Simulation summary

crystal & symmetry & functional & remark & E$_{onset}$ (direct absorption, α = 1/μm) [eV] & computed E$_{onset}$ − E$_g$ [eV] & E$_{onset}$ (direct absorption, α = 10/μm) [eV] & direct absorption coefficient at 589 nm [per μm] & maximum theoretical PV efficiency for a 0.5-micrometer-thick absorber (direct absorption only) [%] \\
\hline
C$_4$H$_8$N$_2$O$_3$ & P2$_1$ & r²SCAN+rVV10 shifted to the HSE06 gap & - & 6.15 & 0.18 & 6.72 & 0.00 & 0.0 \\
C$_5$H$_2$Cl$_3$N & P2$_1$/c & r²SCAN+rVV10 shifted to the HSE06 gap & - & 4.50 & 0.17 & 4.53 & 0.00 & 0.0 \\
K$_2$SnI$_2$Cl$_2$ & C2/m & r²SCAN+rVV10 shifted to the HSE06 gap & - & 3.08 & 0.16 & 3.66 & 0.00 & 3.4 \\
LaAg2InF8 & P2/m & r²SCAN shifted to the HSE06 gap & - & 4.46 & 0.77 & 6.97 & 0.00 & 0.0 \\
GdLu(PO4)2 & I-4m2 & r²SCAN shifted to the HSE06 gap & - & 7.92 & 0.05 & 9.38 & 0.00 & 0.0 \\
C12H9ClN2O2Ru & P-1 & r²SCAN+rVV10 shifted to the HSE06 gap & - & 3.55 & 0.07 & 3.67 & 0.00 & 1.0 \\
Pr2Fe2O3S2 & I4/mmm & r²SCAN shifted to the HSE06 gap & 4f levels left out & 3.24 & 0.23 & 3.29 & 0.00 & 2.2 \\
Li$_2$CePuF$_8$ & I-4 & r²SCAN+U shifted to the HSE06 gap & - & 4.36 & 0.65 & 6.88 & 0.00 & 0.1 \\
CuFeF$_5$ & P-1 & r²SCAN+U shifted to the HSE06 gap & - & 5.40 & 0.37 & 5.73 & 0.00 & 0.0 \\
C5H9O4PS & Pna21 & r²SCAN+rVV10 shifted to the HSE06 gap & - & 6.80 & 0.04 & 6.93 & 0.00 & 0.0 \\
BaSrSi$_4$O$_4$N$_4$ & P1 & r²SCAN shifted to the HSE06 gap & - & 6.32 & 0.54 & 7.08 & 0.00 & 0.0 \\
inverse spinel Mg$_2$SnO$_4$ & Imma & r²SCAN shifted to the HSE06 gap & - & 4.61 & 0.14 & 5.61 & 0.00 & 0.0 \\
CePuBr$_6$ & C2/m & r²SCAN+rVV10 shifted to the HSE06 gap & - & 4.26 & 0.89 & 4.80 & 0.00 & 0.2 \\
CsBiBeCl6 & P3 & r²SCAN+rVV10 shifted to the HSE06 gap & - & 5.19 & 0.18 & 5.29 & 0.00 & 0.0 \\
DyTmO2(OH)2 & Pm & r²SCAN shifted to the HSE06 gap & 4f levels left out & 6.22 & 0.52 & 6.66 & 0.00 & 0.0 \\
Rb$_2$KPaO$_4$ & P2/m & r²SCAN shifted to the HSE06 gap & - & 4.86 & 0.56 & 5.43 & 0.00 & 0.0 \\
SrC$_2$O$_2$N$_2$ & R3c & r²SCAN shifted to the HSE06 gap & - & 5.70 & 0.32 & 6.17 & 0.00 & 0.0 \\
BiInTa$_2$O$_8$ & P-1 & r²SCAN shifted to the HSE06 gap & - & 4.50 & 0.03 & 4.75 & 0.00 & 0.0 \\
Sr$_3$ZnCoO$_6$ & P-1 & r²SCAN+U shifted to the HSE06 gap & - & 2.99 & 0.13 & 3.48 & 0.00 & 4.7 \\
C$_6$H$_{11}$NO$_3$ & P2$_1$ & r²SCAN+rVV10 shifted to the HSE06 gap & - & 7.03 & 0.09 & 7.52 & 0.00 & 0.0 \\